DFT results

Compound	Space group	Method	Result
BaSrPb2O6	P4/mmm	DFT (PBEsol)	unit-cell volume 153.5 Å³; number of formula units Z 1; volume per atom 15.35 Å³
zinc-blende SiSn	-	DFT (r2SCAN)	unit cell volume 217.5 Å³; number of formula units Z 4
trigonal MoTaCN	P31m	DFT (PBEsol)	volume of the unit cell (12 atoms) 132.9 Å³
cubic Sr3CaO4	Pm-3m	DFT (r2SCAN)	cell volume 131.2 Å³; number of formula units Z 1; volume per atom 16.40 Å³